First-principles data

Compound & Symmetry & Functional & Mean interband ε2 from 800 to 2500 nm \\
\hline
PdAu4Sn & C2/m & DFT-r2SCAN & 46 \\
Zr₂PtAuAl₂ & P-6m2 & DFT-r2SCAN & 22 \\
VCoB & Cmcm & DFT-r2SCAN & 34 \\
LaRhAs & P6₃/mmc & DFT-r2SCAN & 21 \\